Simulation summary

RbNiO6I [P312]
functional: PBEsol
electron effective mass: 2.85 electron masses